1. YMn2Si2C (No. 123): r²SCAN total spin moment 0.00 μB/formula unit
2. CoNiIn2 (No. 123): WC (remark: another spin order may be lower) total spin moment 0.54 μB/formula unit
3. Zr6SnSi2 (No. 190): r²SCAN total spin moment 0.00 μB/formula unit
4. ZnAl3O5 (No. 12): r²SCAN total spin moment 0.00 μB/formula unit
5. Pd12Ag6Tl (R-3): r²SCAN total spin moment 0.00 μB/formula unit
6. monoclinic FeNbO4 (P2/c): AM05 (remark: not the ground state) total spin moment 5.01 μB/formula unit
7. CoNi3 (P4/mmm): PBEsol total spin moment 3.53 μB/formula unit
8. Rb3GdO3 (No. 217): PBE+U (remark: another spin order may be lower) total spin moment 7.0 μB/formula unit
9. Hf4CoSi (No. 124): r²SCAN total spin moment 0.00 μB/formula unit
10. Sb2Te3 (Cmcm): r2SCAN+D4 total spin moment 0.00 μB/formula unit
11. Bi5FeTi3O15 (No. 8): PBE+U (remark: other calculations of this phase find no net moment) total spin moment 4.99 μB/formula unit
12. PdBe2 (Fm-3m): r²SCAN total spin moment 0.00 μB/formula unit
13. CeCoSi (No. 129): PBE total spin moment 1.22 μB/formula unit
14. CrAl3 (No. 139): LDA total spin moment 0.00 μB/formula unit
15. FeCo2Ni5 (No. 6): PBE (remark: another spin order may be lower) total spin moment 9.08 μB/formula unit
16. CsBa2Au3 (No. 63): PBE total spin moment 0.00 μB/formula unit
17. Li4CuZnSi2 (No. 115): r²SCAN total spin moment 0.00 μB/formula unit
18. CaCu5-type LaCo5: PBE total spin moment 6.89 μB/formula unit
19. CaPtGa2 (No. 63): r²SCAN total spin moment 0.00 μB/formula unit
20. BaCuMgAlSe4 (No. 82): r2SCAN+rVV10 total spin moment 0.00 μB/formula unit
21. RbUTiTe5 (No. 51): r2SCAN+rVV10 total spin moment 0.00 μB/formula unit
22. TaCo (No. 221): PBEsol (remark: not the ground state) total spin moment 1.67 μB/formula unit
23. Hf3Ti2N6 (No. 166): PBEsol total spin moment 0.00 μB/formula unit
24. V2AlAs3 (No. 193): r2SCAN+rVV10 total spin moment 0.00 μB/formula unit
25. NiZnAsBr (No. 164): r2SCAN+rVV10 total spin moment 0.00 μB/formula unit
26. Ga2Ge (No. 10): r²SCAN total spin moment 0.00 μB/formula unit
27. Mn2CuAl (Pmmm): PBE (remark: another spin order may be lower) total spin moment 5.37 μB/formula unit
28. Co2Pd2Cu (No. 107): HSE06 (remark: another spin order may be lower) total spin moment 4.25 μB/formula unit
29. La2SI2 (No. 166): rev-vdW-DF2 total spin moment 0.00 μB/formula unit
30. indium monobismuthide (InBi) (No. 129): LDA total spin moment 0.00 μB/formula unit
31. CrAu5 (Cmmm): AM05 (remark: other calculations of this phase find no net moment) total spin moment 4.19 μB/formula unit
32. Cs4Pa3PuS12 (Im-3m): r2SCAN+rVV10 total spin moment 0.00 μB/formula unit